Computed values

## tetragonal Mg2AlSbN4 (I-4), (001) face
r2SCAN results
remark: may be polar
surface energy σ: 2.15 J m⁻²

## orthorhombic WMoO6 (Amm2), (111) face
r2SCAN results
surface energy σ: 0.56 J m⁻²

## monoclinic Li2Ga7 (Cm), (10-1) face
r2SCAN results
remark: may be polar
surface energy σ: 0.82 J m⁻²

## BiInTe (P21/m), (100) surface
r2SCAN results
surface energy σ: 0.08 J m⁻²

## Mg5Pd10Si16 (F-43m), (111) surface
r2SCAN results
surface energy σ: 1.10 J m⁻²

## rhombohedral Ni3PdO8 (R-3m), (11-23) face, non-spin-polarized
r2SCAN results
surface energy σ: 1.73 J m⁻²

## MnWSb7(BF4)7F36 (Cmm2), (100) surface
r2SCAN+rVV10 results
surface energy σ: 0.14 J m⁻²

## LiHfNiAl (F-43m), (221) surface, no spin
r2SCAN results
remark: may be polar
surface energy σ: 1.92 J m⁻²

## Zn3BeTe4 (P-43m), (331) surface
r2SCAN+rVV10 results
surface energy σ: 0.58 J m⁻²

## cubic perovskite CsHgF3, (210) face, top layer half a plane of CsF, then HgF2
r2SCAN results
surface energy σ: 0.34 J m⁻²

## YZr3N5 (Cm), (201) surface
r2SCAN results
surface energy σ: 1.21 J m⁻²

## orthorhombic Pd3Se (Cmcm), (112) face
r2SCAN results
surface energy σ: 0.84 J m⁻²